DFT results

## Mg7La (P4/mmm, No. 123)
PBEsol results
volume of the unit cell: 196.8 Å³
number of atoms in the cell: 8

## RaS (P63/mmc, No. 194)
PET-MAD-S 1.6+D3(BJ) (machine-learned potential) results
cell volume V (Z = 2): 141.2 Å³

## Mg8RuPt2 (Immm, No. 71)
r²SCAN results
unit-cell volume: 391.8 Å³
number of atoms in the cell: 22

## ZnGa2GeN4 (Pmm2, No. 25)
r²SCAN results
unit cell volume (8 atoms): 91.93 Å³